DFT results

r2SCAN predicts that Sc5Zr3N8 (R-3m) has a clean-limit London penetration depth (r2SCAN, with any spin-orbit correction) of 39 nm, a coherence length ξ of the defect-free superconductor from r2SCAN, with any correction for spin-orbit interaction of 2010 nm, a λ⟨ω²⟩ (r2SCAN, with any SOC correction) of 912 meV² and a r2SCAN logarithmically averaged phonon energy ħω_log, with the spin-orbit coupling correction if any of 43.4 meV.